First-principles data

When Na₂Ni(C₅O₅)₂·6H₂O in P-1 is calculated with r2SCAN+U+rVV10 shifted to the HSE06 gap, the RI at 589 nm (vibration direction 21° from a) is 1.48, the RI at 589 nm (41° from the c axis) is 2.40 and the RI at 589 nm (49° from the c axis) is 2.46.
We ran r2SCAN shifted to the HSE06 gap on RbLa₂Ti₂NbO₁₀ in P4mm and found that its ordinary refractive index at 589 nm is 2.11 and its index of refraction along c at a wavelength of 589 nm is 2.16.
We ran r2SCAN+rVV10 shifted to the HSE06 gap on C₁₈H₁₇BrOTi in P-1 and found that its RI at 589 nm (39° from the c axis) is 1.83, its RI at 589 nm (vibration direction 36° from a) is 1.92 and its real part of the refractive index at 589 nm with the electric field 41° off the b axis is 2.05.
When Pb₃S₂Cl₂ in C2/m is calculated with r2SCAN+rVV10 shifted to the HSE06 gap, the RI at 589 nm (vibration direction 12° from a) is 2.41, the refractive index n along [010] at λ = 589 nm is 2.56 and the RI at 589 nm (30° from the c axis) is 2.83.
When Na2CeMgTe4 in P2/m is calculated with r2SCAN+rVV10 shifted to the HSE06 gap, the refractive index n along [010] at λ = 589 nm is 2.93, the refractive index at 589 nm for light polarized almost perpendicular to the bc plane is 2.89 and the RI at 589 nm (7° from the c axis) is 2.97.
When AcBi₂O₄Br in P4/mmm is calculated with r2SCAN shifted to the HSE06 gap+SOC, the ordinary refractive index at 589 nm is 2.56 and the index of refraction along c at a wavelength of 589 nm is 2.28.
We ran r2SCAN+U shifted to the HSE06 gap on Sr₂MnMoO₆ in I4/m and found that its ordinary refractive index at 589 nm is 2.00 and its index of refraction along c at a wavelength of 589 nm is 2.40.
When BaCo3(CO3)4 in R3 is calculated with r2SCAN+U shifted to the HSE06 gap, the ordinary refractive index at 589 nm is 1.83 and the index of refraction along c at a wavelength of 589 nm is 1.64.
We ran r2SCAN shifted to the HSE06 gap on Bi₃CmO₆ in R3 and found that its ordinary refractive index at 589 nm is 2.50 and its index of refraction along c at a wavelength of 589 nm is 2.46.
When Sn₂Sb₂Te₄S in P-3m1 is calculated with r2SCAN+rVV10 shifted to the HSE06 gap, the ordinary refractive index at 589 nm is 4.84 and the index of refraction along c at a wavelength of 589 nm is 5.79.
When C2H2Cs2N10 in P212121 is calculated with r2SCAN+rVV10 shifted to the HSE06 gap, the refractive index along the a axis at 589 nm is 1.70, the refractive index n along [010] at λ = 589 nm is 1.79 and the index of refraction along c at a wavelength of 589 nm is 1.70.
When Li₂CoMnCl₆ in R3 is calculated with r2SCAN+U shifted to the HSE06 gap, the ordinary refractive index at 589 nm is 1.84 and the index of refraction along c at a wavelength of 589 nm is 1.85.
When MgCdO₂ in Cm is calculated with r2SCAN shifted to the HSE06 gap, the RI at 589 nm (vibration direction 24° from a) is 1.99, the RI at 589 nm (14° from the c axis) is 2.01 and the refractive index n along [010] at λ = 589 nm is 2.01.
When InCrS₂ in Cm is calculated with r2SCAN shifted to the HSE06 gap, the RI at 589 nm (vibration direction 21° from a) is 3.83, the RI at 589 nm (28° from the c axis) is 4.59 and the refractive index n along [010] at λ = 589 nm is 5.08.
When Na₂BeTiS₄ in I-4 is calculated with r2SCAN shifted to the HSE06 gap, the ordinary refractive index at 589 nm is 2.35 and the index of refraction along c at a wavelength of 589 nm is 2.30.
When Sr2Mg2As3 in C2/m is calculated with r2SCAN+rVV10 shifted to the HSE06 gap, the RI at 589 nm (vibration direction 23° from a) is 3.12, the refractive index n along [010] at λ = 589 nm is 3.23 and the RI at 589 nm (59° from the c axis) is 3.65.